Hf2Zr2Cu3 in P6/mmm by DFT (r2SCAN) => density 9.95 g/cm³, cohesive energy 5.17 eV/atom, states at Fermi level 1.003 per eV per atom
FeMn2AgSe4 in No. 121 by DFT (r2SCAN) => density 5.05 g/cm³, energy above competing phases 10 meV/atom, cohesive energy 3.63 eV/atom
CoRbO2 in No. 122 by DFT (r2SCAN) => density 4.61 g/cm³, energy above competing phases 8 meV/atom, cohesive energy 4.22 eV/atom; vs expt.: CoRbO2 (orthorhombic, Pbca): density = 4.46 g/cm³ (powder, directly measured, not X-ray density)
NiTi3B2 in No. 47 by DFT (PBE) => density 5.31 g/cm³, energy above competing phases 44 meV/atom, cohesive energy 6.17 eV/atom, states at Fermi level 0.73 per eV per atom